DFT results

Ni4B3/AlP (001) stack by r²SCAN => interfacial energy per unit area (γ_int) 1.28 J m⁻²